Within r2SCAN+rVV10, K2AgPu2S6 (space group C2/m) is found to have an Ag spin moment magnitude (with SOC) of 0.16 Bohr magnetons, a Pu spin moment magnitude (with SOC) of 3.76 Bohr magnetons, a S spin moment magnitude (with SOC) of 0.17 Bohr magnetons and a total spin moment M_spin with spin–orbit coupling (SOC) of 6.74 μB per formula unit.
Within DFT-r2SCAN, Cm3Si2S8I (space group C2/c) is found to have a size of the spin moment μS per curium atom with spin-orbit interaction included of 6.61 Bohr magnetons and a total spin moment M_spin with spin–orbit coupling (SOC) of 6.84 μB per formula unit.